Simulation summary

Ba2GaO4 (I4/mmm)
functional: SevenNet-0 (machine-learned potential)
bulk modulus B: 91 GPa

YSnSb2 (P4/mmm, no. 123)
functional: vdW-DF2
V/N: 34 Å3/atom

BaSrAuGeSi2 (Fmmm, no. 69)
functional: r2SCAN
DOS at EF: 0.17 per eV per atom

Ca2Ag3AlGe4 (P-4m2, no. 115)
functional: r2SCAN
Ge 4p orbital occupancy per atom: 3.3
occupied Ge 4p band centre relative to EF: -3.02 eV

ZrTi2Ni3As (Cmmm)
functional: r2SCAN
formation energy: -0.5 eV per atom

YAlTeO6 (P-31c, no. 163), Va(Te)
functional: DD-RSH-CAM
transition level ε(0/2−) measured from the VBM: 4.12 eV
transition level ε(0/2−) measured down from the CBM: 3.39 eV
transition level ε(2−/5−) measured from the VBM: 5.02 eV
transition level ε(2−/5−) measured down from the CBM: 2.50 eV
transition level ε(5−/6−) measured from the VBM: 5.78 eV
transition level ε(5−/6−) measured down from the CBM: 1.74 eV

ordered Sr0.8Ca0.2S (I4/mmm, no. 139)
functional: r²SCAN+rVV10
bulk modulus B: 56 GPa

La2RhZn16 (R3m, no. 160)
functional: r2SCAN
interband imaginary permittivity ε″ at 0.5 eV: 130
interband imaginary permittivity ε″ at 0.75 eV: 73
interband imaginary permittivity ε″ at 1 eV: 51
interband imaginary permittivity ε″ at 1.25 eV: 37
interband imaginary permittivity ε″ at 1.5 eV: 31
interband imaginary permittivity ε″ at 2 eV: 25

orthorhombic platinum silicide (Pnma, no. 62)
functional: MACE-MPA-0 (machine-learned potential)
bulk modulus B: 193 GPa

MgSnSe2 (P-3m1)
functional: PBEsol
computed energy band gap: 0.2 eV

Y2Sc3N5 (R3m, no. 160)
functional: MACE-MPA-0 (machine-learned potential)
remark: without LO-TO splitting
top zone-centre optical mode: 602 cm^-1

AgSn2GeSe4 (P2/m)
functional: r2SCAN
ħω_p (intraband, unscreened): 3.52 eV
lowest principal unscreened plasma frequency: 3.32 eV
energy of the lowest-lying plasmon: 15.92 eV
solar-weighted absorptance of an optically thick sample: 47 %
luminous transmittance T_lum for a 10 nm thin film: 18 %
spectral width of the hyperbolic regime: 0.00 eV

CsMgInCl6 (P312, no. 149)
functional: r²SCAN+SOC
valence-band spin splitting Δv: 6 meV
conduction band spin-splitting energy: 0.00 meV

Tm5Pb3Ge (C2/m, no. 12), (010) facet
functional: r2SCAN
E_surf: 1.0 J/m²

rock-salt zirconium nitride, [001] axis strained uniaxially by -1.2%
functional: HSEsol
computed energy band gap: 0.0 eV
measured: unstrained ZrN (NaCl type, Fm-3m): band gap = 0 eV (a metal, no gap)

CaYMo2O6 (Pm, no. 6)
functional: r²SCAN+U shifted to the HSE06 gap
computed optical absorption onset relative to Eg: 0.18 eV
optical absorption edge at 10 μm⁻¹ (direct transitions only): 2.03 eV
direct-transition absorption coefficient α(589 nm): 18 per μm
maximum theoretical PV efficiency for a 0.5-micrometer-thick absorber (direct absorption only): 25.8 %